Computed values

Calculations on a film of CrB-type NiB(110) on TaN(10-10) [P-62m], lattice match 4 with r2SCAN+rVV10 yield a shortest distance across of 2.08 Å.
Calculations on F-43m BP(100) on P63cm GdInO3(10-10) with r2SCAN+rVV10 yield a shortest distance across of 1.35 Å and an interface dipole of 1.97 eV.